Computed values

With r2SCAN, we obtain for CsPt2Se3 (space group R-3m) a unit cell volume (hexagonal axes, Z = 6) of 1039 Å³.

With PET-OMat-S (machine-learned potential), we obtain for BaIr2O6 (space group P-31m) a unit cell volume (Z = 1) of 141.5 Å³.

With r2SCAN+D4, we obtain for ordered Ga0.5Al0.5P (space group C2/m) a unit cell volume (16 atoms) of 327.9 Å³.

With HSEsol, we obtain for Pt2RbS3 (space group P-3m1) a cell volume of 287.8 Å³ and a number of atoms in the cell of 12.

Calculations on Bi2Sn2Ca (space group P63/mmc) with HSE06 yield a cell volume V (10 atoms) of 379.1 Å³.

Calculations on GaInCdSe2Te2 (space group C2) with HSE06 yield a volume of the conventional unit cell (14 atoms) of 442.1 Å³.

Calculations on AlGa2InP4 (space group Pm) with GFN1-xTB (tight binding) yield a volume of the unit cell of 183.2 Å³ and a number of formula units Z of 1.

With r2SCAN, we obtain for GaBiO3 (space group P21/c) a unit cell volume (Z = 4) of 285.6 Å³.

Calculations on Fe2B (space group Fddd) with r2SCAN yield a conventional cell volume of 440.2 Å³ and a number of formula units Z of 16.

Calculations on Mn2GeCl6 (space group P-31m) with LDA yield a unit-cell volume of 195.2 Å³ and a number of atoms in the cell of 9.

With PET-OMAD-S (machine-learned potential), we obtain for TaGeW2Si2 (space group Amm2) a unit cell volume of 178.6 Å³, a number of formula units Z of 2 and a volume per atom of 14.88 Å³.

With r2SCAN+rVV10, we obtain for PtKH (space group I4/mmm) a conventional cell volume of 460.6 Å³, a number of formula units Z of 8 and a volume per atom of 19.19 Å³.

Calculations on CuAuSc (space group P4/mmm) with r2SCAN yield a volume of the conventional unit cell of 99.70 Å³ and a number of atoms in the cell of 6.

Calculations on monoclinic MoRb2O4 with r2SCAN yield a unit-cell volume of 566.7 Å³, a number of formula units Z of 4 and a volume per atom of 20.24 Å³.

With r2SCAN, we obtain for ZrHfN2 (space group P-3m1) a unit cell volume of 94.31 Å³ and a number of formula units Z of 2.

With BEEF-vdW, we obtain for L12 ScAl3 (space group Pm-3m) a unit cell volume (Z = 1) of 68.68 Å³.

Calculations on Si6Sn2CGe3 (space group Fmm2) with PBEsol yield a cell volume of 1031 Å³ and a number of formula units Z of 4.

Calculations on MoAl2C2 (space group P-6m2) with PET-OMAD-S (machine-learned potential) yield a volume of the conventional unit cell of 115.8 Å³, a number of atoms in the cell of 10 and a volume per atom of 11.58 Å³.

Calculations on Fe (space group I4/mmm) with PET-OMat-S (machine-learned potential) (remark: doubtful) yield a unit cell volume of 20.65 Å³ and a number of atoms in the cell of 2.

With HSE06, we obtain for Mo9NbTa2 (space group Immm) a conventional cell volume of 382.0 Å³ and a number of atoms in the cell of 24.

Calculations on SrB2S4 (space group R-3) with MACE-MPA-0 (machine-learned potential) yield a cell volume V (hexagonal axes, Z = 9) of 1472 Å³.

Calculations on LaSiAsO6 (space group P312) with r2SCAN yield a cell volume V of 105.1 Å³ and a number of atoms in the cell of 9.

Calculations on GaZr3 (space group Pmmn) with HSE06 yield a unit cell volume (8 atoms) of 167.6 Å³.

With N12, we obtain for PdSr2 (space group Fm-3m) a cell volume V of 412.1 Å³ and a number of atoms in the cell of 12.

With r2SCAN, we obtain for Hg2Zn2STe3 (space group Cm) a unit-cell volume of 472.3 Å³ and a number of atoms in the cell of 16.

With PBE+D3(BJ), we obtain for AlAuO2 (space group P4/mmm) a unit cell volume of 50.36 Å³, a number of formula units Z of 1 and a volume per atom of 12.59 Å³.

Calculations on Bi2MnTe4 (space group R-3m) with r2SCAN+rVV10 yield a unit cell volume (hexagonal axes) of 671.4 Å³, a number of formula units Z of 3 and a volume per atom of 31.97 Å³.

Calculations on Co3PdNi4 (space group Pmm2) with PET-OMat-S (machine-learned potential) yield a unit-cell volume of 91.41 Å³, a number of atoms in the cell of 8 and a volume per atom of 11.43 Å³.

With revTPSS, we obtain for Lu2YLaO6 (space group Pm) a unit cell volume (10 atoms) of 132.8 Å³.

With r2SCAN+rVV10, we obtain for NiAs-type ScTe a unit cell volume (4 atoms) of 101.3 Å³.

With PBEsol, we obtain for CrGeF4 (space group C2/c) (remark: not the ground state) a unit cell volume of 333.1 Å³ and a number of formula units Z of 4.

Calculations on InZrLu2 (space group P4/mmm) with r2SCAN yield a unit cell volume of 101.6 Å³ and a number of formula units Z of 1.